First-principles data

At the r2SCAN level, Ge3SnTe4 (R-3m) shows a unit cell volume (hexagonal axes) of 671.0 Å³ and a number of formula units Z of 3. At the r2SCAN level, Bi₂ScLiO₆ (R3, no. 146) shows a unit cell volume (hexagonal axes) of 413.3 Å³ and a number of formula units Z of 3. According to HSE06, Cs3MoO3F3 (R3) has a unit cell volume (hexagonal axes, 30 atoms) of 659.2 Å³. At the r2SCAN level, AlFe₅Mn₂ (R3̄m, no. 166) shows a unit cell volume (hexagonal axes, 24 atoms) of 301.7 Å³. At the MACE-MPA-0 (machine-learned potential) level, germanium diarsenide (Pa3̄, no. 205) shows a unit cell volume of 259.0 Å³ and a number of formula units Z of 4. At the r2SCAN level, half-Heusler lithium zinc nitride shows a unit cell volume (12 atoms) of 115.3 Å³ and a volume per atom of 9.611 Å³. At the Stillinger-Weber (force field) level, Hg₂Zn₃S₄Te (Imm2, no. 44) shows a unit cell volume of 468.5 Å³, a number of formula units Z of 2 and a volume per atom of 23.42 Å³. At the r2SCAN level, barium bismuth oxide (R3, no. 146) shows a unit cell volume (hexagonal axes) of 545.1 Å³ and a number of atoms in the cell of 30. At the MACE-MPA-0 (machine-learned potential) level, NiAgPd2Sn2 (P3m1) shows a unit cell volume of 102.1 Å³, a number of formula units Z of 1 and a volume per atom of 17.02 Å³. According to MACE-MPA-0 (machine-learned potential), Rb2Na2ZrS3Se (P1) has a unit cell volume (Z = 1) of 325.2 Å³ and a volume per atom of 36.13 Å³. According to rev-vdW-DF2, ZrTe₂S (P2₁/m, no. 11) has a unit cell volume of 205.3 Å³ and a number of formula units Z of 2. According to PBEsol, PbGe₁₃ (I4̄m2, no. 119) has a unit cell volume of 672.7 Å³ and a number of atoms in the cell of 28. At the r2SCAN level, ZnLaPO (P4/nmm, no. 129) shows a unit cell volume of 145.0 Å³ and a number of atoms in the cell of 8. According to PET-OMAD-S (machine-learned potential), Zn₃LaSi₂ (P6/mmm, no. 191) has a unit cell volume (Z = 1) of 105.2 Å³ and a volume per atom of 17.53 Å³. According to r2SCAN, Ga₁₀RhLa₂ (I4/mmm, no. 139) has a unit cell volume (Z = 2) of 503.9 Å³. At the PBEsol level, CdZn₂Ru₆La₆ (Immm, no. 71) shows a unit cell volume (30 atoms) of 637.1 Å³. At the r²SCAN+rVV10 level, Bi₃PbS₆ (Cmc2₁, no. 36) shows a unit cell volume (40 atoms) of 1026 Å³ and a volume per atom of 25.66 Å³. According to PBEsol, rutile vanadium(IV) oxide has a unit cell volume of 58.40 Å³, a number of formula units Z of 2 and a volume per atom of 9.733 Å³. At the r2SCAN level, chalcopyrite AIS (I4̄2d, no. 122) shows a unit cell volume (16 atoms) of 393.4 Å³ and a volume per atom of 24.59 Å³. According to r²SCAN+rVV10, NaTe (Pbcn, no. 60) has a unit cell volume (48 atoms) of 1425 Å³. According to r2SCAN, AlOs₄TaTiSc (P4/mmm, no. 123) has a unit cell volume (Z = 1) of 120.7 Å³. According to LAK, AgPt₂Zr (I4/mmm, no. 139) has a unit cell volume (Z = 2) of 141.4 Å³. At the r²SCAN+D3(BJ) level, LiYI4 (P21/m) shows a unit cell volume of 453.4 Å³, a number of formula units Z of 2 and a volume per atom of 37.79 Å³. According to r2SCAN, Sc₂N (Fd3̄m, no. 227) has a unit cell volume (Z = 16) of 763.2 Å³. At the r2SCAN level, ZnSn₂PbTe₄ (P4mm, no. 99) shows a unit cell volume of 250.4 Å³ and a number of atoms in the cell of 8. At the PBEsol level, scheelite-type barium tungsten oxide (I4₁/a, no. 88) shows a unit cell volume of 394.6 Å³, a number of atoms in the cell of 24 and a volume per atom of 16.44 Å³. At the r2SCAN level, TiCd (P4/nmm) shows a unit cell volume (4 atoms) of 75.28 Å³. At the r²SCAN+rVV10 level, Hg₄SeS₃ (P4̄3m, no. 215) shows a unit cell volume of 211.4 Å³ and a number of formula units Z of 1. According to r2SCAN, InSc₄LaN₆ (C2/m, no. 12) has a unit cell volume of 309.8 Å³ and a number of atoms in the cell of 24. According to r2SCAN, ZnYAsO (P4/nmm, no. 129) has a unit cell volume (8 atoms) of 137.8 Å³ and a volume per atom of 17.22 Å³. At the HSE12s+SOC level, Ga₃PdSc₃Ge₂ (P6̄2m, no. 189) shows a unit cell volume (Z = 1) of 157.1 Å³ and a volume per atom of 17.45 Å³. At the PBEsol level, Zn₄HgSSe₄ (R3m, no. 160) shows a unit cell volume (hexagonal axes) of 686.4 Å³ and a number of formula units Z of 3.